First-principles data

Q: What does HSE give for HfPbO4 (I-4m2) (on the lattice of HfSnO4)?
A: The theoretical smallest direct gap is 3.909 eV.

Q: What does r²SCAN give for HfZrAl6 (I4mm)?
A: The volume is 17.1 Å³ per atom.

Q: What does r²SCAN give for Al2NiSc (Cmcm, orthorhombic)?
A: The field gradient Vzz (Sc) is -3.37 ×10²¹ V/m², the field gradient's asymmetry (Sc) is 0.74, the quadrupole coupling size (Sc) is 17.9 MHz, the highest NQR line (Sc) is 3.62 MHz, the field gradient Vzz (Ni) is 2.50 ×10²¹ V/m² and the field gradient's asymmetry (Ni) is 0.36.

Task: estimate the r2SCAN+rVV10 result for As2Te2S (R-3m).
Answer: band centre from the valence band top (filled shells, Te 5p) -2.71 eV, electrons per atom (filled shells, S 3p) 4.5 and band centre from the valence band top (filled shells, S 3p) -3.05 eV

Task: estimate the r²SCAN result for AuCu2Pt (Fm-3m, cubic).
Answer: states at the Fermi level per eV per atom of its element (Pt 5d) 0.34, states at the Fermi level per eV per atom of its element (Cu 3d) 0.12 and states at the Fermi level per eV per atom of its element (Au 5d) 0.11

Q: What does r2SCAN+rVV10 give for zinc germanium indium aluminum oxide glass (Zn0.42Ge0.25In0.17Al0.16O1.415) (remark: a learned potential made the glass)?
A: The mean Born charge (Al) is 2.77 e, the mean Born charge (Ge) is 3.38 e, the mean Born charge (In) is 3.21 e, the mean Born charge (O) is -1.93 e and the mean Born charge (Zn) is 2.14 e.

Task: estimate the G0W0+BSE result for KAuS2O8 (P-1).
Answer: binding energy of the lowest direct exciton 2.628 eV, energy of the lowest bright exciton 4.608 eV and refractive index at 589 nm with excitons 1.739

Task: estimate the r2SCAN+U result for FeSb3P6O24 (R3, rhombohedral).
Answer: field gradient Vzz (Fe) 0.24 ×10²¹ V/m² and field gradient's asymmetry (Fe) 0.00

Task: estimate the r²SCAN result for Ir2NiSc3 (Cmmm, orthorhombic).
Answer: interband ε2 (0.5 eV) 97, interband ε2 (0.75 eV) 46, interband ε2 (1 eV) 32, interband ε2 (1.25 eV) 25, interband ε2 (1.5 eV) 18 and interband ε2 (2 eV) 9.8

Q: What does GGA-PBEsol give for Ru5Co4Nb (P4/mmm, tetragonal)?
A: The magnetic moment is 0.30 μB per atom.

Q: What does r²SCAN give for Bi2Nb3S6 (P63/mcm)?
A: The absorption of a small sphere in water (400 to 700 nm) is 10 μm²/μm³ and the absorption of a small sphere in water (700 to 1350 nm) is 3.8 μm²/μm³.

Q: What does r2SCAN+SOC give for CrAl3Mg2S8 (R-3m, rhombohedral)?
A: The magnetic anisotropy constant is -0.014 MJ/m³ and the magnetic anisotropy energy is -0.022 meV per magnetic atom.

Task: estimate the HSE06+SOC result for conduction electrons in Y2Se3 (Fddd, orthorhombic).
Answer: highest power factor over relaxation time (300 K) 11 ×10¹⁰ W/(m K² s), highest power factor over relaxation time (600 K) 28 ×10¹⁰ W/(m K² s) and highest power factor over relaxation time (900 K) 45 ×10¹⁰ W/(m K² s)

Task: estimate the r2SCAN with HSE06 band edges result for an In vacancy in spinel In2MgS4 (remark: further charges may be stable).
Answer: transition level above valence band (+3/+2) 0.61 eV, transition level below conduction band (+3/+2) 2.13 eV, transition level above valence band (+2/+1) 0.75 eV, transition level below conduction band (+2/+1) 2.00 eV, transition level above valence band (+1/-1) 1.40 eV and transition level below conduction band (+1/-1) 1.35 eV

Q: What does GGA-PBEsol give for Zn2Mo (Cmcm, orthorhombic)?
A: The formation energy is 0.14 eV per atom.

Q: What does v2-sregTM give for AlCo2Ti (P4/mmm, tetragonal)?
A: The density of states within about 0.2 eV of the Fermi level is 0.738 states/eV per atom and the mean Fermi velocity is 2.685 10⁵ m/s.

Q: What does Boltzmann equation in r2SCAN+U, with Al's mass set to 45 give for 3R-AlCuO2 (temperature: 300, grain: 20, mass of: Al, mass: 45.0)?
A: The mean lattice thermal conductivity at 300 K by the Boltzmann equation in r2SCAN+U, with one element's mass changed is 55.11 W/(m K), the lattice thermal conductivity in its best direction at 300 K by the Boltzmann equation in r2SCAN+U, with one element's mass changed is 72.88 W/(m K), the lattice thermal conductivity in its worst direction at 300 K by the Boltzmann equation in r2SCAN+U, with one element's mass changed is 46.22 W/(m K), the ratio of the best direction's lattice thermal conductivity to the worst's at 300 K by the Boltzmann equation in r2SCAN+U, with one element's mass changed is 1.58, the mean lattice thermal conductivity with one isotope of each element at 300 K by the Boltzmann equation in r2SCAN+U, with one element's mass changed is 55.71 W/(m K) and the mean width of the phonons, as a share of their frequency, at 300 K by the Boltzmann equation in r2SCAN+U, with one element's mass changed is 1.79 %.

Task: estimate the r2SCAN+U and HSE06 result for Mn2(HPO3)F2 (Pnma).
Answer: strongest infrared line 1055 cm-1, strongest infrared line's intensity 860 km/mol, total infrared intensity 3818 km/mol and highest polar longitudinal frequency 2547 cm-1

Q: What does r²SCAN give for Zn2Ag6Ba (P4/mmm, tetragonal)?
A: The interband ε2 (0.5 eV) is 69, the interband ε2 (0.75 eV) is 65, the interband ε2 (1 eV) is 43, the interband ε2 (1.25 eV) is 28, the interband ε2 (1.5 eV) is 24 and the interband ε2 (2 eV) is 8.8.

Q: What does r²SCAN give for Bi3Au2Ag4 (C2/m, monoclinic)?
A: The permittivity at 633 nm (ε1) is -12 and the permittivity at 633 nm (ε2) is 25.

Q: What does r2SCAN+rVV10 give for AlGaS3 (C2/m, monoclinic)?
A: The energy above hull is 116 meV/atom, the cohesive energy is 4.13 eV/atom and the density is 3.02 g/cm³.

Q: What does r²SCAN give for Sc2YO4 (Cmcm, orthorhombic)?
A: The shear modulus is 101.5 GPa and the Young's modulus is 257 GPa.

Task: estimate the HSE result for Pt3NiCaS5O3 (Cm, monoclinic) (remark: not the ground state).
Answer: largest spin moment on one atom 1.571 μB

Q: What does r²SCAN give for Al4Pd2La3 (C2/m, monoclinic)?
A: The volume is 23.6 Å³ per atom.